rev-vdW-DF2 gives tetragonal W4Ru in I4/mmm a unit cell volume (Z = 2) of 154.7 Å³.
PET-MAD-S 1.6 (machine-learned potential) gives orthorhombic Hg3STe2 in Imm2 a unit cell volume (Z = 2) of 385.4 Å³.
r2SCAN+rVV10 predicts that orthorhombic CdPd2Te6 in Pbca has a volume of the conventional unit cell of 953.6 Å³ and a number of atoms in the cell of 36.
LDA predicts that rhombohedral Au2In2SnSb in R3m has a unit cell volume (hexagonal axes, Z = 3) of 427.4 Å³.
r2SCAN predicts that monoclinic NiAg3 in C2/m has a volume of the unit cell of 124.7 Å³ and a number of formula units Z of 2.
PET-MAD-S 1.6 (machine-learned potential) predicts that tetragonal Zn2STe in P-4m2 has a unit cell volume of 95.36 Å³, a number of formula units Z of 1 and a volume per atom of 23.84 Å³.
HSE06 gives InSbO4 in I-4 a unit cell volume of 283.7 Å³ and a number of atoms in the cell of 12.
PET-OMAD-S (machine-learned potential) gives BaCd2P2 in P-3m1 a volume of the conventional unit cell of 123.8 Å³ and a number of formula units Z of 1.
PBEsol predicts that tetragonal Ni12MgSi3 in P4/mmm has a unit cell volume (Z = 1) of 170.6 Å³ and a volume per atom of 10.66 Å³.
GFN1-xTB (tight binding) predicts that rhombohedral Ga6PAs5 in R3 has a conventional cell volume (hexagonal axes) of 854.5 Å³ and a number of formula units Z of 3.
r2SCAN predicts that triclinic K2Gd3YCl8 in P-1 has a unit-cell volume (Z = 2) of 752.6 Å³.
r2SCAN+rVV10 predicts that orthorhombic PdI4Br in Amm2 has a cell volume of 405.4 Å³ and a number of atoms in the cell of 12.